At the HSE06 level, Si on Hf's site next to Ta on Hf's site in HfO2 (space group Pca21) shows an Eb for (Si_Hf-Ta_Hf)⁺² formed from Si_Hf⁺¹ + Ta_Hf⁺¹ (positive = bound) of 0.20 eV, an Eb for (Si_Hf-Ta_Hf)⁺¹ formed from Si_Hf⁰ + Ta_Hf⁺¹ (positive = bound) of 0.35 eV, an Eb for (Si_Hf-Ta_Hf)⁻¹ formed from Si_Hf⁻¹ + Ta_Hf⁰ (positive = bound) of 0.33 eV and an Eb for (Si_Hf-Ta_Hf)⁻² formed from Si_Hf⁻² + Ta_Hf⁰ (positive = bound) of 0.24 eV.
According to HSE06, carbon incorporated on the silicon sublattice neighboring carbon incorporated on the silicon sublattice in alpha-quartz O₂Si (remark: C_Si–C_Si(0) may not be converged) has an Eb for (C_Si-C_Si)⁰ formed from C_Si⁰ + C_Si⁰ (positive = bound) of -0.57 eV.
At the HSE06 level, hafnium incorporated on the indium sublattice neighboring the zinc vacancy in GaInO₄Zn (space group P2/m, monoclinic) (long-range-ordered alloy) (remark: the host may rearrange around Hf_In–v_Zn(+1); the host may rearrange around v_Zn(0)) shows an Eb for (Hf_In-V_Zn)⁺¹ formed from Hf_In⁺¹ + V_Zn⁰ (positive = bound) of 0.32 eV.
At the PBE0 level, an aluminum–nitrogen divacancy in wurtzite AlN (space group P6₃mc, hexagonal) (remark: v_Al can rearrange into a lower defect) shows an Eb for (V_Al-V_N)⁺³ formed from V_Al⁺¹ + V_N⁺² (positive = bound) of 2.29 eV, an Eb for (V_Al-V_N)⁺² formed from V_Al⁺¹ + V_N⁺¹ (positive = bound) of 2.82 eV, an Eb for (V_Al-V_N)⁺¹ formed from V_Al⁰ + V_N⁺¹ (positive = bound) of 2.67 eV, an Eb for (V_Al-V_N)⁰ formed from V_Al⁻¹ + V_N⁺¹ (positive = bound) of 2.99 eV, an Eb for (V_Al-V_N)⁻¹ formed from V_Al⁻² + V_N⁺¹ (positive = bound) of 3.00 eV and an Eb for (V_Al-V_N)⁻² formed from V_Al⁻³ + V_N⁺¹ (positive = bound) of 3.26 eV.